DFT results

Q: What does DFT (PBEsol) give for Nb₁₀Mo (space group C2/m)?
A: The frequency of the lowest Γ-point optical mode (negative values denote imaginary frequencies) is 117.8 cm-1.

Q: What does r²SCAN+D3(BJ) give for zirconium disulphide (ZrS₂) (space group R-3m)?
A: The lattice parameter a is 3.674 Å, the unit-cell edge length c is 52.96 Å, the crystal density is 3.750 g/cm³, the mean nearest-neighbour (NN) spacing is 2.563 Å, the shortest S nearest-neighbour distance is 2.563 Å and the longest S–X distance (X = first-shell neighbor) is 2.563 Å.
In experiments on ZrS2 (P-3m1), the density is 3.82 g/cm³ (pycnometry).

Q: What does a model fitted to full electron-phonon transport (PBEsol, on bands fitted to HSE06's) give for LiNdO2 (space group P21/c)?
A: The peak directionally averaged thermoelectric power factor for electrons, predicted by a model fit to full matrix elements is 4.5 μW/(cm K²).

Q: What does DFT (r2SCAN) give for CeMg₂Ni₉ (space group R-3m)?
A: The bulk resistivity times mean free path along the axis where the product is largest is 23.3 ×10⁻¹⁶ Ω m² and the spin polarization P of the electric current is 29 %.

Task: estimate the PET-OMat-S+D3(BJ) (machine-learned potential) result for MgCd2Hg2Te5 (space group R3m).
Answer: enthalpy of formation -0.33 eV atom⁻¹

Task: estimate the DFT (r2SCAN) result for La₂Rh₃Ir (space group R-3m).
Answer: EFG tensor eigenvalue Vzz for La 1.42 ×10²¹ V/m², quadrupole asymmetry parameter for lanthanum 0.00, magnitude of CQ(La) 7.07 MHz, highest ν_NQR(La) 1.52 MHz, EFG tensor eigenvalue Vzz for Rh -9.49 ×10²¹ V/m² and quadrupole asymmetry parameter for rhodium 0.07

Task: estimate the r²SCAN+U+rVV10 result for CuMnCl₅ (space group C2/c).
Answer: magnetization 0.22 T

Q: What does DFT (r2SCAN) give for MoRhP₂ (space group P6₃/mmc)?
A: The molybdenum 4d density of states at the Fermi energy per eV per molybdenum atom is 0.52, the rhodium 4d density of states at the Fermi energy per eV per rhodium atom is 0.52 and the phosphorus 3p density of states at the Fermi energy per eV per phosphorus atom is 0.26.

Task: estimate the r²SCAN+U result for Na2Mn(AsO4)(CO3) (space group P21/m).
Answer: mh* along b 1.8 m_0 and a-axis hole mass mh,a 21 m_0

Q: What does DFT (r2SCAN) give for CaSnGe₂O₆ (space group C2/c)?
A: The density-of-states mass of conduction electrons is 1.9 m_0, the CB effective density of states at 300 K is 6.6e+19 cm⁻³, the ΔE to next CB is 0.55 eV, the effective mass of a hole (m*h) is 1.3 m_0, the mh* (DOS) is 1.3 m_0 and the 300 K effective density of valence-band states NV is 3.8e+19 cm⁻³.

Q: What does the RPA on the volume (on r²SCAN's orbitals) give for KSbS₂ (space group C2/c)?
A: The RPA equilibrium volume is 28.55 A^3/atom.

Task: estimate the DFT (r2SCAN) result for Zn₂HgS₂Te (space group I-4m2).
Answer: hole effective mass mh* harmonically averaged over directions 0.222 m_0

Q: What does DFT (PBEsol) give for a (100) surface slab of RbMgAgTe₂ (slab thickness of about 9 Å)?
A: The lattice parameter a is 4.482 Å, the b-axis length is 15.31 Å, the mean nearest-neighbour (NN) spacing is 2.917 Å and the height difference Δz between the highest and lowest atoms is 10.08 Å.

Task: estimate the r²SCAN+U result for Cu₃CdTi₄O₁₂ (space group Im-3).
Answer: average Bader volume per Cu atom 9.5 Å³, average Bader volume per Cd atom 13.1 Å³, average Bader volume per Ti atom 6.7 Å³ and average Bader volume per O atom 11.2 Å³

Q: What does DFT (r2SCAN) give for the neutral Fe vacancy (V(Fe)) in TaFeGe (space group Pnma) (Fe-rich growth conditions)?
A: The E_f (unrelaxed) is 1.29 eV and the change in total magnetization is 3 μB.

Q: What does r²SCAN+D3(BJ) give for ScInGa2O6 (space group Imm2)?
A: The electron effective mass m* is 0.30 m_0.